DFT results

Task: estimate the r2SCAN+rVV10 result for Mg(SH)I (P63mc).
Answer: unit cell volume (8 atoms) 181.7 Å³ and volume per atom 22.71 Å³

Q: What does DFT-r2SCAN give for cubic LaEu₃Pd₄ (Im3̄m)?
A: The unit cell volume (Z = 2) is 378.4 Å³.

Q: What does DFT-r2SCAN give for AlGe2N3 (Pnma)?
A: The unit cell volume is 300.5 Å³, the number of atoms in the cell is 24 and the volume per atom is 12.52 Å³.

Task: estimate the SevenNet-l3i5 (machine-learned potential) result for rhombohedral CsRbHCl (R3m).
Answer: unit cell volume (hexagonal axes) 437.2 Å³, number of atoms in the cell 12 and volume per atom 36.43 Å³

Q: What does WC give for monoclinic Rb₄NaLiB₂P₄ (Cm)?
A: The unit cell volume (24 atoms) is 656.3 Å³.

Q: What does DFT-r2SCAN give for tetragonal Hf₅CuZn₄ (P4/mmm)?
A: The unit cell volume (Z = 1) is 174.8 Å³ and the volume per atom is 17.48 Å³.

Q: What does DFT-r2SCAN give for tetragonal Ba₁₆Ag₈Sc₇AlO₃₂ (I4/mmm)?
A: The unit cell volume is 2248 Å³ and the number of formula units Z is 2.

Task: estimate the DFT-r2SCAN result for orthorhombic Pb(OH)Cl (Pnma).
Answer: unit cell volume (16 atoms) 281.8 Å³

Q: What does GFN1-xTB (tight binding) give for InGaAl3As5 (Imm2)?
A: The unit cell volume is 456.0 Å³, the number of formula units Z is 2 and the volume per atom is 22.80 Å³.

Q: What does r2SCAN+rVV10 give for monoclinic VCu₃P₂ (Cm)?
A: The unit cell volume is 1797 Å³ and the number of formula units Z is 24.

Q: What does DFT-HSE06 give for cubic Pd₃Se₄ (Fd3̄m)?
A: The unit cell volume is 1157 Å³ and the number of formula units Z is 8.

Task: estimate the DFT-PBE result for tetragonal Ag₂CuSn (I4̄m2).
Answer: unit cell volume 143.4 Å³, number of atoms in the cell 8 and volume per atom 17.93 Å³

Task: estimate the DFT (LDA) result for tetragonal MnPtPd₂ (P4/mmm).
Answer: unit cell volume 55.56 Å³ and number of formula units Z 1

Task: estimate the r2SCAN+rVV10 result for triclinic SiP₄Se₂ (P1̄).
Answer: unit cell volume 687.7 Å³ and number of formula units Z 4

Task: estimate the BEEF-vdW result for hexagonal TlCuSe (P6₃/mmc).
Answer: unit cell volume 153.4 Å³, number of formula units Z 2 and volume per atom 25.57 Å³

Task: estimate the SOGGA result for SrLuPt2Ga2 (P-3m1).
Answer: unit cell volume (Z = 1) 124.3 Å³